Hg3In2GaTe3I3 in P31m was studied in r2SCAN+D3(BJ), where its unit cell volume (12 atoms) equals 428.0 Å³.
CO in Pnma was studied in HSE06+D3, where its unit cell volume (8 atoms) equals 175.9 Å³.
Y₂TeS in No. 160 was studied in r2SCAN+rVV10, where its unit cell volume (hexagonal axes) equals 296.6 Å³, its number of formula units Z equals 3 and its volume per atom equals 24.72 Å³.
KLi₂Ag₃O₆ (potassium lithium silver oxide) in No. 12 was studied in MACE-MPA-0 (machine-learned potential), where its unit cell volume (Z = 4) equals 688.3 Å³.
Within DFT-r2SCAN, Ta₂Mo₂C₃ (tantalum molybdenum carbide) in No. 160 is found to have a unit cell volume (hexagonal axes) of 246.2 Å³ and a number of atoms in the cell of 21.
Within DFT-HSE06, LaSb₂O₄I in No. 123 is found to have a unit cell volume (8 atoms) of 146.2 Å³.
W₄Ag intermetallic in No. 87 was studied in SevenNet-l3i5 (machine-learned potential), where its unit cell volume (Z = 2) equals 165.0 Å³.
Within r2SCAN+rVV10, PbHgPaBr₆ (lead mercury protactinium bromide) in No. 163 is found to have a unit cell volume (Z = 2) of 721.1 Å³ and a volume per atom of 40.06 Å³.
V2Ir3In in P4/mmm was studied in DFT-HSE06, where its unit cell volume (6 atoms) equals 87.04 Å³.
Within DFT-r2SCAN, BaAu₂SnTe₂Se₂ in No. 5 is found to have a unit cell volume (16 atoms) of 523.4 Å³.
Within r2SCAN+D4, Bi₂GeTe₃ in No. 123 is found to have a unit cell volume (6 atoms) of 193.9 Å³.
Li5SbSe4 in Immm was studied in r2SCANh, where its unit cell volume equals 423.8 Å³, its number of atoms in the cell equals 20 and its volume per atom equals 21.19 Å³.
Within SevenNet-0 (machine-learned potential), Ca₃Mg₂NbO₆ (calcium magnesium niobium oxide) in No. 5 is found to have a unit cell volume (Z = 2) of 289.4 Å³.
Sr₃SiSe in No. 156 was studied in PET-OMat-S (machine-learned potential), where its unit cell volume equals 177.5 Å³, its number of formula units Z equals 1 and its volume per atom equals 35.51 Å³.
cubic SrTiO3 in Pm-3m was studied in DFT-PBE, where its unit cell volume equals 61.08 Å³, its number of atoms in the cell equals 5 and its volume per atom equals 12.22 Å³.
TaAs2 in C2/m was studied in DFT-PBE, where its unit cell volume equals 219.7 Å³ and its number of atoms in the cell equals 12.
Within HSEsol, Zn₅Ga₁₂O₂N₁₄ in No. 44 is found to have a unit cell volume of 852.1 Å³, a number of formula units Z of 2 and a volume per atom of 12.91 Å³.
Within r2SCAN+rVV10, CdI2-type CoI₂ is found to have a unit cell volume (Z = 1) of 91.80 Å³.
Hf₂FePd₉ intermetallic in No. 164 was studied in DFT-PBEsol (remark: not the ground state), where its unit cell volume (Z = 1) equals 180.5 Å³.
Within PBE+D3(BJ), Ta₂NiS₅ (tantalum nickel sulfide) in No. 63 is found to have a unit cell volume of 605.2 Å³ and a number of atoms in the cell of 32.
Within r2SCAN+U, CoSi₂O₆ in No. 5 is found to have a unit cell volume of 244.1 Å³, a number of atoms in the cell of 18 and a volume per atom of 13.56 Å³.
SnH₃Br in No. 36 was studied in r2SCAN+D3(BJ), where its unit cell volume (Z = 4) equals 386.8 Å³.
Within DFT-PBEsol, AuIn in P21/m is found to have a unit cell volume (4 atoms) of 81.88 Å³.
Within r2SCAN+rVV10, defect chalcopyrite HgGa2Se4 in I-4 is found to have a unit cell volume of 357.1 Å³ and a number of atoms in the cell of 14.
Ca₃SbO in No. 221 was studied in DFT-PBE, where its unit cell volume (5 atoms) equals 111.6 Å³ and its volume per atom equals 22.32 Å³.
Gd₃AlO₆ (gadolinium aluminum oxide) in No. 36 was studied in PBE+U, where its unit cell volume equals 560.0 Å³ and its number of atoms in the cell equals 40.
Within r2SCAN+U, Sr7Cu16ZnO24 in C2 is found to have a unit cell volume (96 atoms) of 1244 Å³ and a volume per atom of 12.96 Å³.
Hf₃As₆O₁₉F₄ in No. 1 was studied in r2SCAN+rVV10, where its unit cell volume (Z = 1) equals 491.8 Å³ and its volume per atom equals 15.37 Å³.
SnS2 in P-31c was studied in r2SCAN+rVV10, where its unit cell volume (Z = 26) equals 1900 Å³.
Within DFT-PBEsol, TiMo₅ intermetallic in No. 123 is found to have a unit cell volume of 91.90 Å³, a number of formula units Z of 1 and a volume per atom of 15.32 Å³.
Within DFT-r2SCAN, Mn2RhBe3 in P63/mmc is found to have a unit cell volume (12 atoms) of 132.5 Å³.
CuTlTe₂ (copper thallium telluride) in No. 122 was studied in DFT-r2SCAN, where its unit cell volume equals 503.4 Å³ and its number of formula units Z equals 4.